Simulation summary

AuO (C2/m) by vdW-DF-C09 => computed VBM–CBM gap 0.0 eV